First-principles data

r2SCAN+rVV10 predicts that CsKZnCl₄ (space group #11) has a convex hull distance ΔE_hull of 0.0 meV/atom, a cohesion energy of 3.24 eV atom⁻¹ and a theoretical density of 3.07 g/cm³. r2SCAN+U+rVV10 predicts that CsTi(C2O4)2·5H2O (space group P21/m) has a hole DOS mass m_dh of 13 m₀, a valence band effective density of states N_v at 300 K of 1.2e+21 cm^-3, a ΔE to next VB (same spin) of 0.00 eV and an absolute VBM↑–VBM↓ separation of 1.84 eV. r2SCAN meta-GGA predicts that ScZr (space group #59) has a R at λ = 450 nm of 58 %, a R at λ = 550 nm of 56 %, a R at λ = 633 nm of 56 % and a R at λ = 650 nm of 56 %. HSE06 hybrid DFT predicts that Sb on a lattice site adjacent to N on a lattice site in diamond cubic Si has a pair binding energy for (N_Si-Sb_Si)[0] formed from N_Si[-] + Sb_Si[+] (energy cost of separating the pair) of 1.45 eV. r2SCAN meta-GGA predicts that CsSnBO₃ (space group #198) has a formation energy of -2.09 eV atom⁻¹. r2SCAN meta-GGA gives BaTiRuAs2 (space group I-4m2) a DOS near E_F (about ±0.2 eV) of 0.501 states/eV per atom, an isotropically averaged Drude plasma energy of 3.466 eV, a Drude ħω_p (ab-plane component) of 4.084 eV, a c-axis Drude plasma frequency of 1.636 eV, a directionally averaged resistivity–mean free path product of 19.26 10⁻¹⁶ Ω m² and an in-plane ρ_0 × λ (⊥ c) of 13.94 10⁻¹⁶ Ω m². r2SCAN meta-GGA gives Pd₂IrTe₂ (space group #72) an imaginary part of the interband dielectric function at 0.5 eV of 53, an imaginary part of the interband dielectric function at 0.75 eV of 35, an imaginary part of the interband dielectric function at 1 eV of 22, an imaginary part of the interband dielectric function at 1.25 eV of 25, an imaginary part of the interband dielectric function at 1.5 eV of 24 and an imaginary part of the interband dielectric function at 2 eV of 20. r2SCAN+rVV10 predicts that CsAgCl₄ (space group #15) has a shear elastic modulus of 5 GPa and a modulus of elasticity of 15 GPa. r2SCAN+rVV10 predicts that NaCl-type NdSb(100) on top of TiO₂(100) (P4₂/mnm) (remark: this method failed a lab check: work of separation) has an interfacial work of separation of 1.08 J m-2. PBEsol+SOC gives Cu2Sb-type MnAlGe (space group P4/nmm) (+1% uniaxial strain along [001]) a magnetization M of 0.71 μB per atom. Experimentally, unstrained MnAlGe (Cu2Sb type, P4/nmm) has a saturation moment per atom of 0.567 μB. HSE06 (on a learned potential's structures, which DFT didn't relax again where its forces were small, with any size correction from that potential's own relaxations, and in HSE06's lattice) predicts that scheelite-type BaWO4 (space group I41/a) has a HSE06-calculated migration energy E_m for 3D diffusion of H_i of 0.42 eV. PBEsol+D3(BJ) predicts that Cs₂AuAs (space group #63) (remark: doubtful: it relaxed to a cell whose proportions differ from the given one's by over 8%) has a frequency of the lowest Γ-point optical mode (negative values denote imaginary frequencies) of 47.29 cm^-1.